## m-HfO2, complex of a hafnium vacancy defect and zirconium at the hafnium position (Vac_Hf–Zr_Hf)
r2SCAN results
remark: the host may rearrange around Zr_Hf–v_Hf(-1)
metastable (−/2−) level relative to the valence band maximum: 1.35 eV